Task: estimate the r²SCAN result for the (001) face of Er2Mo2C3 (C2/m).
Answer: surface energy γ 1.98 J/m²

Q: What does r²SCAN give for the (110) surface of Bi12SiO20 (I23)?
A: The surface energy γ is 0.56 J/m².

Task: estimate the r²SCAN result for the (102) face of Ba2AgScO4 (P4/mmm).
Answer: surface energy γ 0.93 J/m²

Q: What does r²SCAN give for the (130) face of AcMg2Cu (Cmcm)?
A: The surface energy γ is 0.86 J/m².

Task: estimate the r²SCAN result for the (0001) surface of hcp Hf (P63/mmc) (10.0 Å film).
Answer: surface energy γ 1.94 J/m²

Q: What does r²SCAN give for the (100) surface of Hf2TaGe2 (P4/mbm) (10.3 Å film)?
A: The surface energy γ is 2.51 J/m².

Task: estimate the r²SCAN result for the (10-11) face of Ti2InC MAX phase.
Answer: surface energy γ 2.03 J/m²

Q: What does r²SCAN give for the (111) face of elpasolite-type (NH4)2NaAlF6?
A: The surface energy γ is 0.45 J/m².

Q: What does r²SCAN give for the (010) face of LaPTe (Pnma) (slab thickness = 8.0 Å)?
A: The surface energy γ is 0.69 J/m².

Q: What does r²SCAN give for the (1-10) face of CaPb15Tm8Sb8O48 (P1)?
A: The surface energy γ is 0.83 J/m².

Q: What does r²SCAN give for the (100) face of Sr3Zn2In4 (C2/m) (terminated by a half-occupied layer of Sr, with In beneath)?
A: The surface energy γ is 0.64 J/m².

Q: What does r²SCAN give for the (112) face of Ag3Sn (I4/mmm) (Ag3Sn-terminated, with Ag3Sn beneath)?
A: The surface energy γ is 0.63 J/m².

Task: estimate the r²SCAN result for the (001) face of NdMo2O7 (P4_2/mnm).
Answer: surface energy γ 0.07 J/m²

Q: What does WC give for the (10-10) face of Mg5In (R32) (slab thickness = 6.3 Å) (remark: doubtful: it includes the strain energy of another functional's geometry)?
A: The surface energy γ is 0.85 J/m².

Task: estimate the r²SCAN result for the (001) surface of Mn3Si (I4/mmm).
Answer: surface energy γ 2.05 J/m²

Q: What does optB88-vdW give for the (100) face of SnHg3S4 (I-42m) (slab thickness = 9.0 Å) (remark: doubtful: it includes the strain energy of another functional's geometry)?
A: The surface energy γ is 0.75 J/m².